Calculated properties

We ran isotropic Eliashberg theory in r²SCAN on La6YCd [R32] (spin-orbit: if heavy) and found that its isotropic Migdal–Eliashberg critical temperature is 9.0 K.